Crystal, Space group, Case, Theory, Result
Sr₂InBi₅, "I4/mmm, No. 139", initial structure: Fmmm, r2SCAN meta-GGA, density 8.699 g/cm³; mean distance to the nearest neighbour 3.552 Å; lattice constant a 7.142 Å; lattice constant c 9.990 Å; shortest distance from Bi to another atom 3.552 Å
AlB₂N₂P, "Imm2, No. 44", -, DFT (PBEsol), density 3.323 g/cm³; mean distance to the nearest neighbour 1.724 Å; lattice constant a 2.634 Å; lattice constant b 9.922 Å; lattice constant c 4.115 Å; mean distance from the P site to its 8 nearest neighbours 2.421 Å